Computed values

Task: estimate the r2SCAN result for Au3 Ni1 Sc4 in P4/mmm.
Answer: volume of the unit cell (Z = 1) 147.5 Å³

Task: estimate the r2SCAN result for Al2 Be1 Mg1 N6 Si2 in P1.
Answer: volume of the unit cell (Z = 1) 117.6 Å³

Task: estimate the r²SCAN+rVV10 result for As2 Ba2 Mn2 Te5 Zn4 in I-4m2.
Answer: volume of the unit cell 838.2 Å³, number of formula units Z 2 and volume per atom 27.94 Å³

Q: What does vdW-DF-cx give for rock-salt RbH in Fm-3m?
A: The volume of the unit cell (8 atoms) is 213.1 Å³.

Task: estimate the PET-OMat-S (machine-learned potential) result for Ag3 Zr2 in P4/nmm.
Answer: volume of the unit cell (10 atoms) 196.5 Å³ and volume per atom 19.65 Å³

Task: estimate the PET-OMAD-S (machine-learned potential) result for Re2 Sc1 Ta3 in Imm2.
Answer: volume of the unit cell 212.2 Å³ and number of atoms in the cell 12

Q: What does PBE give for Co1 Cu1 Ni1 in I4mm?
A: The volume of the unit cell is 67.48 Å³, the number of atoms in the cell is 6 and the volume per atom is 11.25 Å³.

Q: What does r2SCAN give for Hf3 O8 Sn1 in P-1?
A: The volume of the unit cell is 279.1 Å³ and the number of atoms in the cell is 24.

Q: What does PBEsol give for Al3InSb4 in P-43m?
A: The volume of the unit cell is 244.3 Å³ and the number of formula units Z is 1.

Task: estimate the PBE result for ordered In0.5Al0.5Te in R-3m.
Answer: volume of the unit cell (hexagonal axes, 12 atoms) 350.9 Å³ and volume per atom 29.25 Å³

Task: estimate the HSE06+D3 result for SbS2 in C2/m.
Answer: volume of the unit cell (Z = 8) 582.5 Å³

Task: estimate the BLYP result for scheelite-type BaMoO4 in I41/a.
Answer: volume of the unit cell 430.8 Å³ and number of formula units Z 4

Task: estimate the r²SCAN+U result for Co2 Li1 O4 in Imma.
Answer: volume of the unit cell 253.4 Å³ and number of atoms in the cell 28

Task: estimate the PET-OMat-S (machine-learned potential) result for Cu1 Hf4 Ni3 in Pm.
Answer: volume of the unit cell (Z = 1) 131.4 Å³

Task: estimate the r2SCAN result for Ag3 Ba4 Pt1 in Pmm2.
Answer: volume of the unit cell 274.9 Å³, number of formula units Z 1 and volume per atom 34.36 Å³

Q: What does r2SCAN give for CoNiPt in P2/m?
A: The volume of the unit cell is 75.18 Å³ and the number of atoms in the cell is 6.

Q: What does PBE give for δ2-molybdenum mononitride?
A: The volume of the unit cell (Z = 2) is 40.66 Å³ and the volume per atom is 10.16 Å³.

Q: What does r²SCAN+rVV10 give for F12 V5 in P-1?
A: The volume of the unit cell (17 atoms) is 207.7 Å³.

Task: estimate the r2SCAN result for Ac5 Nb2 O12 in C2/m.
Answer: volume of the unit cell (Z = 2) 646.4 Å³

Task: estimate the rigid-ion Morse (force field) result for BaCaTi2O6 in P4mm (remark: doubtful: it relaxed to a cell whose proportions differ from the given one's by over 8%).
Answer: volume of the unit cell 121.2 Å³ and number of formula units Z 1

Q: What does r2SCAN give for Fe1 Te4 V2 in C2/m?
A: The volume of the unit cell (Z = 2) is 338.8 Å³.

Task: estimate the r2SCAN result for Hg2 La1 Tl1 in Fm-3m.
Answer: volume of the unit cell (16 atoms) 428.0 Å³

Task: estimate the PBEsol result for rutile ruthenium(IV) oxide.
Answer: volume of the unit cell (6 atoms) 61.59 Å³ and volume per atom 10.27 Å³

Task: estimate the HSE06 result for Gd1 O12 Sc5 Te1 in P1.
Answer: volume of the unit cell 224.6 Å³, number of formula units Z 1 and volume per atom 11.82 Å³